Computed values

As1 O4 Ta1 (Cmmm) by MACE-MPA-0 (machine-learned potential) → unit-cell volume 150.1 Å³, number of formula units Z 2
Mg1 O5 Sb2 (Cmcm) by PW91 → unit-cell volume (Z = 4) 480.5 Å³
Ca1 Sn5 Te6 (C2/m) by DFT (r2SCAN) → unit-cell volume (Z = 2) 782.2 Å³
Cr1 Pb3 Rh3 Sn2 (Fmmm) by DFT (PBE) → unit-cell volume (72 atoms) 1522 Å³
Ba1 Be2 N2 (I4/mcm) by DFT (r2SCAN) → unit-cell volume 268.7 Å³, number of atoms in the cell 20
B4P2AsBi (Pmm2) by DFT (r2SCAN) → unit-cell volume 112.2 Å³, number of atoms in the cell 8, volume per atom 14.02 Å³
Os2 Sb1 Sc1 (Fm3̄m) by DFT (r2SCAN) → unit-cell volume (16 atoms) 259.4 Å³
Pb1 Se6 Sn2 Ta3 (P6̄2m) by MS-PBEl → unit-cell volume 287.6 Å³, number of atoms in the cell 12
Hg1 Mg7 S24 Zn16 (Pm) by r²SCANh → unit-cell volume (Z = 1) 993.1 Å³
Cu6 Ni1 Zn1 (P4/mmm) by MACE-MPA-0 (machine-learned potential) → unit-cell volume 96.40 Å³, number of formula units Z 1, volume per atom 12.05 Å³
Al2 S1 Si1 (I4̄2d) by hybrid DFT (HSE06) → unit-cell volume (Z = 4) 346.2 Å³
defect chalcopyrite HgIn₂Se₄ by DFT (r2SCAN) → unit-cell volume 412.0 Å³, number of formula units Z 2
ordered In₀.₅Ga₀.₅At₃ (C2) by optB88-vdW → unit-cell volume (16 atoms) 692.4 Å³
In1 Pt5 (C2/m) by hybrid DFT (HSE06) → unit-cell volume 189.6 Å³, number of atoms in the cell 12
O4 Sr1 Y2 (Fd3̄m) by r²SCAN+rVV10 → unit-cell volume (56 atoms) 927.6 Å³, volume per atom 16.56 Å³
Co1 Nb1 Si2 (P4/nmm) by PET-OMat-S (machine-learned potential) → unit-cell volume 111.0 Å³, number of atoms in the cell 8